At the DFT (r2SCAN) level, orthorhombic Ga2NiSm (Cmmm) shows a formation energy of -0.71 eV atom⁻¹. According to r2SCAN+U+rVV10, C6H10BaNiO11 (Cc) has an elastic constant C11 of 34.8 GPa, an elastic constant C12 of 21.9 GPa, an elastic constant C13 of 16.3 GPa, an elastic constant C22 of 47.1 GPa, an elastic constant C23 of 12.2 GPa and an elastic constant C33 of 47.9 GPa. According to DFT (r2SCAN), orthorhombic GaNd3O6 (Cmc21) has a F_vib including zero-point energy at 50 K of 57 meV per atom, a F_vib including zero-point energy at 100 K of 55 meV per atom, a F_vib including zero-point energy at 200 K of 45 meV per atom, a F_vib including zero-point energy at 298 K of 26 meV per atom, a F_vib including zero-point energy at 600 K of -70 meV per atom and a F_vib including zero-point energy at 1000 K of -254 meV per atom. At the DFT (r2SCAN) level, orthorhombic RuNbB (Pmma) shows a shear modulus G of 146 GPa and a modulus of elasticity in tension of 375 GPa. At the DFT (r2SCAN) level, Li8HfO6 (R-3) shows an electron effective mass m* of 2.10 mₑ. At the hybrid DFT (HSE06) level, monoclinic In2PbI8 (C2/m) shows a calculated electronic band gap of 2.58 eV. According to r2SCAN+rVV10, Ir-193 Mossbauer data on triclinic IrTe8I5 (P-1) has an Ir isomer shift relative to Ir metal of -0.84 mm/s. At the r2SCAN+rVV10 level, the rhombohedral In2Te2S(11-23) surface (R3m) shows a specific surface energy of 0.29 J/m^2.